{"formula": "MnSc₃C₄", "sg": "Immm, orthorhombic", "xc": "r2SCAN meta-GGA", "net magnetic moment [μB per atom]": 0.0}
{"formula": "NaH", "sg": "Fm-3m", "case": "(100) surface, ending in NaH over NaH, from the bulk band edges", "xc": "HSE06 hybrid DFT", "surface ionization energy [eV]": 5.0}
{"formula": "ordered Mg₀.₂Zn₀.₈S₀.₈Se₀.₂", "sg": "R3m, rhombohedral", "case": "+3% biaxial strain in the (0001) plane", "xc": "r2SCAN meta-GGA", "remark": "without LO-TO splitting", "highest zone-center phonon frequency [cm⁻¹]": 378}
{"formula": "CdCuTlS₂", "sg": "P2/c, monoclinic", "xc": "HSE06 hybrid DFT", "calculated band gap [eV]": 2.0}